Simulation summary

r2SCAN meta-GGA predicts that SrCa2Zn3 [P4/mmm] has a formation energy of -0.20 eV per atom.
DFT (PBEsol) gives CsLaO2 [P63/mmc] a lowest optical phonon at the zone centre (negative if imaginary) of 32.95 cm⁻¹, a mean electronic relative permittivity of 4.237, a long-wavelength refractive index (mean over directions) of 2.058 and a birefringence (extraordinary less ordinary index) of -0.080.
r2SCAN meta-GGA predicts that Na3BeAlSi2O8 [P21212] has an elastic constant (C11) of 131 GPa, an elastic constant (C12) of 58.4 GPa, an elastic constant (C13) of 53.2 GPa, an elastic constant (C22) of 130 GPa, an elastic constant (C23) of 52.8 GPa and an elastic constant (C33) of 130 GPa.
r2SCAN meta-GGA predicts that Ti4Mn3Al [P4/mmm] has a states at the Fermi level per eV per atom of its element (Ti 3d) of 0.48, a states at the Fermi level per eV per atom of its element (Mn 3d) of 0.51 and a states at the Fermi level per eV per atom of its element (Al 3p) of 0.15.